{"formula": "LiZrAsS", "sg": "P3m1, No. 156", "xc": "HSE06 hybrid DFT", "unit cell volume (Z = 1) [Å³]": 84.28}
{"formula": "Cu5Zn4Pb", "sg": "P4/mmm, No. 123", "xc": "r2SCAN meta-GGA", "unit cell volume [Å³]": 140.8, "number of atoms in the cell": 10}
{"formula": "Ga3AlN3As", "sg": "Pm, No. 6", "xc": "DFT-LDA", "unit cell volume [Å³]": 107.6, "number of atoms in the cell": 8, "volume per atom [Å³]": 13.45}
{"formula": "Ca2PdAl3", "sg": "R-3m, No. 166", "xc": "TM", "unit cell volume (hexagonal axes) [Å³]": 356.3, "number of atoms in the cell": 18, "volume per atom [Å³]": 19.79}
{"formula": "GdAl2", "sg": "Fd-3m, No. 227", "xc": "rev-vdW-DF2", "unit cell volume [Å³]": 488.6, "number of atoms in the cell": 24}
{"formula": "Sr2HfSnO6", "sg": "I4/m", "xc": "DFT (PBE)", "unit cell volume [Å³]": 276.4, "number of formula units Z": 2}
{"formula": "MgLu2O4", "sg": "I4/mmm, No. 139", "xc": "DFT (PBE)", "unit cell volume (14 atoms) [Å³]": 166.7, "volume per atom [Å³]": 11.90}
{"formula": "Zr3Al", "sg": "Pm-3m, No. 221", "xc": "r²SCAN+D4", "unit cell volume [Å³]": 83.40, "number of atoms in the cell": 4}
{"formula": "scheelite-type HoVO4", "xc": "r2SCAN meta-GGA", "unit cell volume (Z = 4) [Å³]": 278.4}
{"formula": "KLi2PS4", "sg": "I-42m", "xc": "DFT (PBEsol)", "unit cell volume [Å³]": 333.2, "number of formula units Z": 2}
{"formula": "InGa3N4", "sg": "R3m", "xc": "PET-OMat-S (machine-learned potential)", "unit cell volume (hexagonal axes, 24 atoms) [Å³]": 307.4, "volume per atom [Å³]": 12.81}
{"formula": "Fe5Ge", "sg": "Cmmm, No. 65", "xc": "r2SCAN meta-GGA", "unit cell volume (Z = 2) [Å³]": 145.2}
{"formula": "PdAsS", "sg": "P2_13, No. 198", "xc": "r2SCAN meta-GGA", "unit cell volume [Å³]": 215.0, "number of formula units Z": 4}
{"formula": "C22H24S2", "sg": "P-1, No. 2", "xc": "PET-OMAD-S+D3(BJ) (machine-learned potential)", "unit cell volume (Z = 1) [Å³]": 421.0}
{"formula": "BaIrSi", "sg": "P4/nmm, No. 129", "xc": "r²SCAN+rVV10", "unit cell volume [Å³]": 165.5, "number of atoms in the cell": 6}
{"formula": "Rb2PdO2", "sg": "Immm, No. 71", "xc": "SevenNet-0 (machine-learned potential)", "unit cell volume [Å³]": 191.8, "number of atoms in the cell": 10, "volume per atom [Å³]": 19.18}